1. monoclinic CaMgYWO6 (space group Cm, No. 8): vdW-DF-C09 unit cell volume (20 atoms) 249.6 Å³
2. orthorhombic RuNO2F6 (space group Cmmm, No. 65): HSE06+D3(BJ) cell volume 277.3 Å³, number of formula units Z 2
3. trigonal ReSSe (space group P-3m1, No. 164): PBE+D3(BJ) cell volume (6 atoms) 107.2 Å³, volume per atom 17.87 Å³
4. Zn2SeTe (space group Cm): PBE unit cell volume 421.3 Å³, number of formula units Z 4
5. monoclinic Al2BNAsP (space group Cm, No. 8): HSE06 volume of the conventional unit cell (Z = 2) 173.6 Å³, volume per atom 14.46 Å³
6. C (space group Fd-3m): MEAM (force field) conventional cell volume (8 atoms) 44.98 Å³
7. Ba8PbNi7F32 (space group P1): r2SCAN+U unit-cell volume (48 atoms) 731.0 Å³
8. cubic Sr2VPtO6 (space group Fm-3m, No. 225): PBEsol conventional cell volume (Z = 4) 478.8 Å³, volume per atom 11.97 Å³